Computed values

Compound, Symmetry, Method, Largest Y–ligand distance in the first coordination shell [Å]
YScInN3, "Imm2, orthorhombic", r²SCAN, 2.394